Calculated properties

## Y6SbO12 (space group R-3)
r2SCAN results
volume of the conventional unit cell (hexagonal axes): 773.5 Å³
number of formula units Z: 3

## NaBC (space group Cmce)
r2SCAN results
cell volume: 246.2 Å³
number of atoms in the cell: 24

## LaCd3As3 (space group Ama2)
r2SCAN results
unit cell volume: 740.0 Å³
number of formula units Z: 4

## Ag2SnPbI6 (space group P4/m)
PBEsol results
unit cell volume (10 atoms): 404.5 Å³

## CsK2As (space group Fm-3m)
r2SCAN results
cell volume (16 atoms): 565.6 Å³

## K2AgVS4 (space group Fddd)
r2SCAN results
unit-cell volume: 1680 Å³
number of formula units Z: 8
volume per atom: 26.25 Å³

## WTi3C4 (space group Amm2)
PBEsol results
cell volume V (Z = 2): 204.6 Å³
volume per atom: 12.78 Å³

## Ti5NbAl2C4 (space group P3m1)
r2SCAN results
unit-cell volume (12 atoms): 153.5 Å³

## ditungsten nitride (W2N) (space group P63/mmc)
r2SCAN results
conventional cell volume: 72.66 Å³
number of atoms in the cell: 6

## Sn4Ge3Si3 (space group R3m)
GFN1-xTB (tight binding) results
volume of the conventional unit cell (hexagonal axes, 30 atoms): 806.6 Å³

## KRb3Pt2H4 (space group P-4m2)
r2SCAN+D3(BJ)-ATM results
cell volume V: 252.7 Å³
number of formula units Z: 1
volume per atom: 25.27 Å³

## Pb2CdS3 (space group P-3m1)
r2SCAN results
volume of the conventional unit cell (6 atoms): 146.3 Å³
volume per atom: 24.38 Å³

## TaNbPd4 (space group Cmmm)
HSE06 results
conventional cell volume: 188.8 Å³
number of formula units Z: 2

## Sn5Se6 (space group C2/m)
r2SCAN+rVV10 results
conventional cell volume: 594.9 Å³
number of atoms in the cell: 22

## C6H6IP (space group P21/m)
rVV10 results
unit cell volume: 367.6 Å³
number of formula units Z: 2

## Ga4AsSb3 (space group Cm)
MACE-MPA-0 (machine-learned potential) results
unit cell volume (16 atoms): 452.6 Å³

## Rb2OsNbO6 (space group P63mc)
r2SCAN results
volume of the conventional unit cell: 290.2 Å³
number of atoms in the cell: 20

## Na5Cd2InZr2O10 (space group C2)
HSE06 results
unit cell volume (Z = 2): 506.8 Å³

## NbO(PO4) (space group Cc)
r2SCAN results
unit cell volume (28 atoms): 360.4 Å³
volume per atom: 12.87 Å³

## Ca5La (space group P-62m)
r2SCAN results
volume of the conventional unit cell (Z = 1): 255.1 Å³
volume per atom: 42.51 Å³

## Eu2GeOsO8 (space group C2)
r2SCAN results
unit cell volume (24 atoms): 304.6 Å³

## CsTmS2 (space group R-3m)
r2SCAN+rVV10 results
unit cell volume (hexagonal axes, Z = 3): 332.4 Å³

## antifluorite potassium selenide (space group Fm-3m)
HSE06+D3 results
unit cell volume (Z = 4): 422.9 Å³

## K2CuNbS4 (space group Fddd)
optB88-vdW results
volume of the conventional unit cell (Z = 8): 1655 Å³
volume per atom: 25.86 Å³

## Na2HgSiO4 (space group I-4)
r2SCAN results
volume of the conventional unit cell: 223.4 Å³
number of formula units Z: 2

## rhombohedral BaTiO3 (space group R3m)
rigid-ion Morse (force field) results
remark: doubtful
unit-cell volume (hexagonal axes, Z = 3): 192.3 Å³
volume per atom: 12.82 Å³

## Ag2CdGeSSe3 (space group Cm)
PET-OMAD-S (machine-learned potential) results
unit cell volume (16 atoms): 396.2 Å³

## beta-zinc molybdate
r2SCAN results
volume of the unit cell: 130.8 Å³
number of atoms in the cell: 12

## CaYO2 (space group R-3m)
r2SCAN results
volume of the unit cell (hexagonal axes): 400.8 Å³
number of formula units Z: 6

## MgPd2Zn (space group Fm-3m)
HSEsol results
cell volume: 230.8 Å³
number of formula units Z: 4

## lutetium tantalate (LuTaO4) (space group C2)
PBE results
conventional cell volume (48 atoms): 618.5 Å³
volume per atom: 12.88 Å³

## CuGe3SbSe5 (space group P3m1)
HSE06 results
volume of the conventional unit cell: 228.8 Å³
number of formula units Z: 1